First-principles data

DFT-r2SCAN run on Cu2ZnSiSe2S2 (space group C2) finished: electron effective mass = 0.20 electron masses
DFT-r2SCAN run on tetragonal Cu2GaAlSe4 (space group I-4, No. 82) finished: bulk modulus = 71 GPa